{"formula": "Ge3MoF9", "sg": "Cc", "xc": "r²SCAN+U", "theoretical band gap volume deformation potential [eV]": 0.67, "theoretical a_V (lowest direct gap) [eV]": 0.75, "logarithmic derivative of the magnetic moment with respect to volume": 0.01}